According to r2SCAN meta-GGA, Ga5ZnZr6 [#71] has an interband ε_2 averaged over 800–2500 nm of 21.

According to r2SCAN meta-GGA, Mo7Ta [#47] has an interband ε_2 averaged over 800–2500 nm of 29.